Q: What does HSE06 hybrid DFT give for the (0001) surface of BaHfV2O8 (P-3m1) (ending in half a plane of Ba over O, from the bulk band edges)?
A: The conduction band minimum below the vacuum level is 1.90 eV.

In experiments on Lu2O3 (Ia-3), the surface electron affinity is 2 eV.
Q: What does GGA-PBEsol give for the (0001) surface of Lu2O3 (R-3c) (9.8 Å film)?
A: The conduction band minimum below the vacuum level is 1.33 eV.

Q: What does r2SCAN meta-GGA give for the (110) facet of orthorhombic YAlO3 (yttrium orthoaluminate) (Cmcm) (top layer AlO, then Y2AlO3, from the bulk band edges)?
A: The conduction band minimum below the vacuum level is 1.16 eV.

Task: estimate the r2SCAN meta-GGA result for a (001)-oriented orthorhombic BeSiAsP surface (I212121) (top layer half a layer of As, then BeSi, from the bulk band edges).
Answer: conduction band minimum below the vacuum level 4.61 eV

Q: What does HSE06 hybrid DFT give for a (10-11)-oriented rhombohedral NiCa4O6 surface (R-3c) (top layer half a layer of Ni, then O, from the bulk band edges)?
A: The conduction band minimum below the vacuum level is 3.47 eV.

Q: What does HSE06 hybrid DFT give for a (001)-oriented monoclinic Mo2Zn3O9 surface (P21/m) (top layer O, then O and Mo, from the bulk band edges)?
A: The conduction band minimum below the vacuum level is 4.52 eV.

Q: What does HSE06 hybrid DFT give for the (10-2) surface of C10H14N2O8P2Zn2 (P21/c) (ending in H over O, PO (out of CPO), Zn (out of ZnH) and 2 O, from the bulk band edges)?
A: The conduction band minimum below the vacuum level is 4.16 eV.

Q: What does r2SCAN meta-GGA give for a (20-1)-oriented monoclinic GaIn2Cu3Se6 surface (C2) (top layer 3 Se, then Cu3InGa2, from the bulk band edges)?
A: The conduction band minimum below the vacuum level is 4.85 eV.

Q: What does r2SCAN meta-GGA give for a (0001)-oriented rhombohedral Ca4GeSi surface (R-3m) (top layer Ca, then Ge, from the bulk band edges)?
A: The conduction band minimum below the vacuum level is 2.17 eV.

Q: What does r2SCAN meta-GGA give for a (010)-oriented orthorhombic P4N6O surface (Pnnm) (6.9 Å film)?
A: The conduction band minimum below the vacuum level is 4.12 eV.

Q: What does optB86b-vdW give for a 2D slab of monoclinic ZrHf4S10 (C2/m) (2 layers)?
A: The conduction band minimum below the vacuum level is 5.34 eV.

Task: estimate the GGA-PBEsol result for a (100)-oriented tetragonal Zn2Hg2MgTe5 surface (I-4m2) (4.5 Å film).
Answer: conduction band minimum below the vacuum level 3.64 eV

Q: What does r2SCAN meta-GGA give for the (101) facet of orthorhombic BaZrO3 (barium zirconate) (Imma) (top layer ZrO2, then BaO, from the bulk band edges)?
A: The conduction band minimum below the vacuum level is 1.95 eV.

Task: estimate the WC result for a (100)-oriented monoclinic Sn2CaK2S4 surface (C2/m) (6.5 Å film).
Answer: conduction band minimum below the vacuum level 2.07 eV

Q: What does r2SCAN meta-GGA give for a (10-10)-oriented hexagonal Nb2SrBa3O9 surface (P63/m) (top layer 2 Ba (out of Ba2Nb2), then 2 O, O, O, 2 Nb (out of Ba2Nb2) and 2 O, from the bulk band edges)?
A: The conduction band minimum below the vacuum level is -0.04 eV.

Task: estimate the HSE06 hybrid DFT result for a (120)-oriented wurtzstannite copper zinc germanium sulfide surface (top layer CuS, then ZnS and CuS, from the bulk band edges).
Answer: conduction band minimum below the vacuum level 3.72 eV

Task: estimate the r2SCAN meta-GGA result for a (100)-oriented eulytite-type bismuth germanate surface (top layer half a layer of Bi, then O (out of GeO4), half a layer of O, half a layer of Ge, 2 O, half a layer of O, 2 Bi, GeO3 (out of GeO4), half a layer of Bi and 2 O, from the bulk band edges).
Answer: conduction band minimum below the vacuum level 1.73 eV

Q: What does r2SCAN+rVV10 give for a (152)-oriented orthorhombic Zn4CdTe4Se surface (Imm2) (top layer Zn4Te4, then CdSe, from the bulk band edges)?
A: The conduction band minimum below the vacuum level is 3.88 eV.

Q: What does HSE06 hybrid DFT give for a (010)-oriented triclinic KNpS2O8 surface (P-1) (top layer O, then O and K, from the bulk band edges)?
A: The conduction band minimum below the vacuum level is 1.74 eV.

Task: estimate the r2SCAN meta-GGA result for a (001)-oriented monoclinic CoBaN3 surface (C2/m) (top layer N, then N and Ba, from the bulk band edges).
Answer: conduction band minimum below the vacuum level 3.75 eV

Task: estimate the r2SCAN meta-GGA result for a (010)-oriented orthorhombic AlInCaS4 surface (Cmcm) (top layer 2 S, then InAl, from the bulk band edges).
Answer: conduction band minimum below the vacuum level 5.10 eV

Q: What does r2SCAN+U give for the (001) surface of ZnNiP4O12 (C2/c) (ending in O over O and O, from the bulk band edges)?
A: The conduction band minimum below the vacuum level is 4.46 eV.

Task: estimate the r2SCAN meta-GGA result for the (001) surface of Sr4Hf3SnO12 (P-1) (ending in 2 O over 2 Hf, from the bulk band edges).
Answer: conduction band minimum below the vacuum level 1.17 eV

Q: What does r2SCAN meta-GGA give for a (10-11)-oriented trigonal Zn2CaN2 surface (P-3m1) (top layer Zn, then N, from the bulk band edges)?
A: The conduction band minimum below the vacuum level is 2.31 eV.